[r²SCAN] BiMg3Al5Te9 (P1): magnetic moment per formula unit = 0.00 μB
[r2SCAN+rVV10] NaCs₃HBr₅ (P6₃/m, No. 176): magnetic moment per formula unit = 0.00 μB
[r2SCAN+rVV10] D022 Ga₃Nb: magnetic moment per formula unit = 0.00 μB
[r²SCAN] Mg3B2MnO8 (Pmc21) (remark: another spin order may be lower): magnetic moment per formula unit = 3.00 μB